Calculated properties

With MS-PBEl, we obtain for Mg$_2$RbCsP$_2$ (space group P4mm) a volume of the conventional unit cell of 178.7 Å³, a number of atoms in the cell of 6 and a volume per atom of 29.78 Å³.

With PET-OMat-S (machine-learned potential), we obtain for Zn$_3$MgC$_4$N$_8$ (space group C2) a volume of the conventional unit cell of 441.3 Å³ and a number of formula units Z of 2.

With MACE-MPA-0 (machine-learned potential), we obtain for zinc-blende SiGe (space group F-43m) a volume of the conventional unit cell of 173.6 Å³ and a number of formula units Z of 4.

Calculations on Cu$_7$Mn (space group Fm$\bar{3}$m) with r2SCAN meta-GGA yield a volume of the conventional unit cell of 380.8 Å³ and a number of atoms in the cell of 32.

With GGA-PBEsol, we obtain for Al$_4$NP$_2$Sb (space group Ima2) a volume of the conventional unit cell of 613.7 Å³ and a number of atoms in the cell of 32.

Calculations on Sr2YNbO6 (space group P21/c) with r2SCANh yield a volume of the conventional unit cell of 280.0 Å³ and a number of atoms in the cell of 20.

Calculations on Al2In2P3As (space group P3m1) with HSE06 hybrid DFT yield a volume of the conventional unit cell of 189.1 Å³ and a number of formula units Z of 1.

Calculations on Pb$_2$CuNi (space group P$\bar{3}$m1) with HSE06 hybrid DFT yield a volume of the conventional unit cell of 78.52 Å³ and a number of atoms in the cell of 4.

With r2SCAN meta-GGA, we obtain for Li2NbF6 (space group P-31m) a volume of the conventional unit cell of 96.18 Å³ and a number of atoms in the cell of 9.

Calculations on AlAg (space group P$\bar{6}$m2) with r2SCAN meta-GGA yield a volume of the conventional unit cell of 32.82 Å³, a number of formula units Z of 1 and a volume per atom of 16.41 Å³.

With HSE06 hybrid DFT, we obtain for Ba4TiSi3O12 (space group P1) a volume of the conventional unit cell (20 atoms) of 331.0 Å³.

With r2SCAN+rVV10, we obtain for CeKCsS$_3$ (space group C2/c) a volume of the conventional unit cell (Z = 4) of 816.0 Å³.